cubic HgTe (F$\bar{4}$3m), +2.4% isotropic strain within the (001) plane | SOGGA | lowest optical phonon at the zone centre (negative if imaginary) 105.6 cm⁻¹
BaNi2As4 (Immm) | DFT-r2SCAN | states at the Fermi level per eV per atom of its element (Ba 5d) 0.11 | states at the Fermi level per eV per atom of its element (Ni 3d) 0.38 | states at the Fermi level per eV per atom of its element (As 4s) 0.020 | states at the Fermi level per eV per atom of its element (As 4p) 0.20